Simulation summary

[r2SCAN+rVV10] C15H9N3O2 [P-1]: stiffness matrix element C45 = -2.1 GPa, stiffness matrix element C46 = -3.0 GPa, stiffness matrix element C56 = 0.9 GPa
[r2SCAN] TbGa [Cmcm, no. 63]: stiffness matrix element C44 = 42.7 GPa, stiffness matrix element C55 = 73.6 GPa, stiffness matrix element C66 = 42.2 GPa
[r2SCAN+rVV10] (NH4)2MoO4 [C2/m, no. 12]: stiffness matrix element C46 = -2.4 GPa
[r2SCAN] BaAu2F8 [I422, no. 97]: stiffness matrix element C11 = 31.2 GPa, stiffness matrix element C12 = 20.5 GPa, stiffness matrix element C13 = 23.9 GPa, stiffness matrix element C33 = 52.8 GPa, stiffness matrix element C44 = 11.5 GPa, stiffness matrix element C66 = 11.8 GPa
[r2SCAN] Ag2MgTeS4 [Imma, no. 74]: stiffness matrix element C11 = 104 GPa, stiffness matrix element C12 = 59.4 GPa, stiffness matrix element C13 = 51.4 GPa, stiffness matrix element C22 = 107 GPa, stiffness matrix element C23 = 62.5 GPa, stiffness matrix element C33 = 109 GPa
[r2SCAN] BaCuSi3 [I4mm]: stiffness matrix element C11 = 138 GPa, stiffness matrix element C12 = 51.5 GPa, stiffness matrix element C13 = 43.1 GPa, stiffness matrix element C33 = 100 GPa, stiffness matrix element C44 = 71.8 GPa, stiffness matrix element C66 = 50.3 GPa
[r2SCAN] half-Heusler TiPtSn [F-43m, no. 216]: stiffness matrix element C11 = 220 GPa, stiffness matrix element C12 = 117 GPa, stiffness matrix element C44 = 72.4 GPa
[r2SCAN] CaPd5 [P6/mmm, no. 191]: stiffness matrix element C11 = 186 GPa, stiffness matrix element C12 = 91.3 GPa, stiffness matrix element C13 = 93.8 GPa, stiffness matrix element C33 = 243 GPa, stiffness matrix element C44 = 52.1 GPa
[r2SCAN] La3NiGaS7 [P63, no. 173]: stiffness matrix element C11 = 105 GPa, stiffness matrix element C12 = 33.7 GPa, stiffness matrix element C13 = 48.3 GPa, stiffness matrix element C33 = 62.5 GPa, stiffness matrix element C44 = 34.9 GPa
[r2SCAN] CaMg9Al3 [C2/m, no. 12]: stiffness matrix element C11 = 81.4 GPa, stiffness matrix element C12 = 28.1 GPa, stiffness matrix element C13 = 29.3 GPa, stiffness matrix element C22 = 77.8 GPa, stiffness matrix element C23 = 25.2 GPa, stiffness matrix element C33 = 81.3 GPa
[r2SCAN+rVV10] C15H16O2S [P-1, no. 2]: stiffness matrix element C11 = 17.1 GPa, stiffness matrix element C12 = 6.0 GPa, stiffness matrix element C13 = 5.5 GPa, stiffness matrix element C22 = 29.6 GPa, stiffness matrix element C23 = 6.9 GPa, stiffness matrix element C33 = 28.5 GPa
[r2SCAN+rVV10] C5H6N2O4 [P-1]: stiffness matrix element C24 = 1.7 GPa, stiffness matrix element C25 = 1.2 GPa, stiffness matrix element C26 = -12.8 GPa, stiffness matrix element C34 = 6.7 GPa, stiffness matrix element C35 = 9.7 GPa, stiffness matrix element C36 = -0.1 GPa